Crystal	Symmetry	Method	Result
K2TlAsBr6	R3	r2SCAN+rVV10	hole mass (in the ab plane) 0.28 m_e; hole mass (along c) 0.34 m_e
CaPbMgO₄	Imma, No. 74	r2SCAN	hole mass (along c) 1.8 m_e; hole mass (along b) 3.4 m_e; hole mass (along a) 4.9 m_e
Tl₂FeF₅	P4/mmm, No. 123	r2SCAN+U	hole mass (in the ab plane) 2.2 m_e; hole mass (along c) 0.52 m_e
alpha-Ga₂O₃	-	r2SCAN	hole mass (in the ab plane) 2.0 m_e; hole mass (along c) 1.9 m_e
beta-K₂Te₂	P6₃/mmc, No. 194	r2SCAN+rVV10	hole mass (in the ab plane) 1.7 m_e; hole mass (along c) 0.75 m_e
CaMnOS	Cmc2₁, No. 36	r2SCAN	hole mass (along c) 1.5 m_e; hole mass (along a) 6.6 m_e; hole mass (along b) 11 m_e
Ba₂GdSbO₆	R3̄, No. 148	r2SCAN	hole mass (in the ab plane) 2.4 m_e; hole mass (along c) 2.0 m_e
Rb₃Li₂PuBr₉	P3̄m1, No. 164	r2SCAN+rVV10	hole mass (in the ab plane) 1.5 m_e; hole mass (along c) 30 m_e